Computed values

compound	space group	theory	remark	result
Ag2CaSb2Sr3	P-4m2, No. 115	PBEsol	-	unit cell volume (8 atoms) 231.5 Å³
KSb2	C2/m, No. 12	r2SCAN	-	unit cell volume (12 atoms) 434.9 Å³; volume per atom 36.24 Å³
FeNi2Se4	C2/m, No. 12	PBEsol	doubtful: it relaxed to a cell whose proportions differ from the given one's by over 8%	unit cell volume (Z = 2) 218.6 Å³
NSc2Ti6	Fm-3m, No. 225	CHGNet 0.3.0 (machine-learned potential)	-	unit cell volume 612.3 Å³; number of atoms in the cell 36
K2Li4O3	I4/mmm, No. 139	r2SCAN+rVV10	-	unit cell volume (18 atoms) 201.1 Å³
MgS3Zr	P1, No. 1	r2SCAN	-	unit-cell volume 219.4 Å³; number of formula units Z 2
K2AlNbO5	P-6m2	PBEsol	-	cell volume V 276.3 Å³; number of atoms in the cell 18
Bi4Rh6Sr	P-6m2, No. 187	r2SCAN	-	volume of the conventional unit cell 219.8 Å³; number of formula units Z 1
1T-S2Ti	P-3m1, No. 164	optB86b-vdW	-	unit cell volume (3 atoms) 56.49 Å³; volume per atom 18.83 Å³
AgAl3NiPtZr3	P-6, No. 174	HISS	-	cell volume (Z = 1) 155.9 Å³; volume per atom 17.32 Å³
TiSeBr	P21/m	r2SCAN+rVV10	-	unit cell volume 141.5 Å³; number of formula units Z 2
MnFeOs2	Cmcm	r2SCAN	-	unit cell volume (16 atoms) 209.1 Å³
AgAuBrCl	P3m1, No. 156	PET-OMat-S (machine-learned potential)	-	unit-cell volume (Z = 1) 117.5 Å³; volume per atom 29.37 Å³
CHf2In MAX phase	P63/mmc, No. 194	MACE-MPA-0 (machine-learned potential)	-	cell volume V (Z = 2) 141.8 Å³
AgAuCdGeTe4	I-4	GAM	-	unit cell volume 563.6 Å³; number of atoms in the cell 16; volume per atom 35.23 Å³
Ge3N4	I-43d, No. 220	PET-OMat-S (machine-learned potential)	-	unit cell volume (28 atoms) 326.1 Å³
stannite CuGaSe4Zn2	I-42m, No. 121	HSE06	-	volume of the unit cell 362.6 Å³; number of atoms in the cell 16
CaLi2O4Si	I-42m, No. 121	rigid-ion Morse (force field)	-	unit cell volume (Z = 2) 167.2 Å³
AgAsO3	C2/m	MACE-MPA-0 (machine-learned potential)	-	conventional cell volume 259.1 Å³; number of atoms in the cell 20
SnPtS3Se	Ima2	PBEsol	-	unit cell volume (24 atoms) 542.9 Å³
Ba3LaO12Ti4	R32, No. 155	r2SCAN	-	cell volume V (hexagonal axes, 60 atoms) 755.4 Å³
hexagonal close-packed Ni	-	BEEF-vdW	-	unit cell volume (2 atoms) 22.14 Å³; volume per atom 11.07 Å³
Hf2MgO6Sr	Cmcm, No. 63	r2SCAN+U	-	unit cell volume 501.6 Å³; number of formula units Z 4
Ga6RhSr2	P-3m1, No. 164	PET-MAD-S 1.6 (machine-learned potential)	-	unit-cell volume 183.7 Å³; number of atoms in the cell 9